Simulation summary

r2SCAN gives CoNb4S8 (P63/mmc) a total magnetic moment of 0.00 μB/formula unit. r2SCAN+rVV10 predicts that K2Pb2Ge2O7 (P-3) has a total magnetic moment of 0.00 μB/formula unit. r2SCAN+rVV10 gives tetragonal CaIn2Te4 (#82) a total magnetic moment of 0.00 μB/formula unit. BEEF-vdW gives Co2Ni2SnGe (Pmc21) (remark: another spin order may be lower) a total magnetic moment of 1.09 μB/formula unit. r2SCAN predicts that orthorhombic Sc2CoCuIn4 (#38) has a total magnetic moment of 0.00 μB/formula unit. r2SCAN+U gives tetragonal Tm2Mo2O7 (#88) (remark: 4f moments left out) a total magnetic moment of 4.00 μB/formula unit. r2SCAN predicts that rhombohedral InB3O6 (#146) has a total magnetic moment of 0.00 μB/formula unit. PBE predicts that Tl4PbTe3 (I4/mcm) has a total magnetic moment of 0.00 μB/formula unit. r2SCAN+U+rVV10 predicts that triclinic Sn2VO5 (#2) has a total magnetic moment of 0.00 μB/formula unit. r2SCAN+rVV10 gives Li2CeAs2 (P-3m1) a total magnetic moment of 0.00 μB/formula unit. vdW-DF-cx gives tetragonal ScMn2Ga4 (#139) (remark: other calculations of this phase find no net moment) a total magnetic moment of 4.12 μB/formula unit. rev-vdW-DF2 gives Ge2TiSbTe5 (P3m1) (remark: another spin order may be lower) a total magnetic moment of 0.98 μB/formula unit. r2SCAN+U gives LuCoO3 perovskite (Pnma) a total magnetic moment of 0.00 μB/formula unit. r2SCAN predicts that orthorhombic TaNiAl (#74) has a total magnetic moment of 0.3 μB/formula unit. r2SCAN+rVV10 predicts that double perovskite Sr2LuBiO6 has a total magnetic moment of 0.00 μB/formula unit. PBEsol gives monoclinic HfTiNb4Mn2P4 (#6) (remark: another spin order may be lower) a total magnetic moment of 3.60 μB/formula unit. revTPSS predicts that trigonal TiMo2 (#164) has a total magnetic moment of 0.00 μB/formula unit. PBEsol predicts that Sc5Ga2Bi2 (Cmce) has a total magnetic moment of 0.00 μB/formula unit. r2SCAN predicts that hexagonal Ca10V6O25 (#174) has a total magnetic moment of 0.00 μB/formula unit. r2SCAN+U gives NbV3O8 (Cm) a total magnetic moment of 0.00 μB/formula unit. r2SCAN+rVV10 predicts that orthorhombic Fe2PtCo (#47) (remark: another spin order may be lower) has a total magnetic moment of 8.05 μB/formula unit. r2SCAN+rVV10 gives orthorhombic NH4PbCl3 (#62) a total magnetic moment of 0.00 μB/formula unit. r2SCAN predicts that orthorhombic LiLu2TaO6 (#31) has a total magnetic moment of 0.00 μB/formula unit. r2SCAN+U gives ZnMn(SeO4)2 (I-4m2) a total magnetic moment of 0.00 μB/formula unit. r2SCAN+rVV10 predicts that Hg2C (Pn-3m) has a total magnetic moment of 0.00 μB/formula unit. LDA predicts that cubic LiNi2Si (#225) has a total magnetic moment of 0.00 μB/formula unit. r2SCAN predicts that monoclinic Sr2La2O5 (#11) has a total magnetic moment of 0.00 μB/formula unit. r2SCAN gives hexagonal MnTa4S8 (#194) a total magnetic moment of 3.96 μB/formula unit. r2SCAN predicts that cubic LiPtSb (#216) has a total magnetic moment of 0.00 μB/formula unit. r2SCAN+U predicts that tetragonal V4O4(PO4)F (#85) has a total magnetic moment of 0.00 μB/formula unit. LDA gives monoclinic FeCo3Pt2 (#10) (remark: another spin order may be lower) a total magnetic moment of 8.22 μB/formula unit. HISS gives tetragonal Mg2YCo2 (#139) (remark: doubtful: it relaxed to a cell whose proportions differ from the given one's by over 8%; another spin order may be lower) a total magnetic moment of 3.21 μB/formula unit.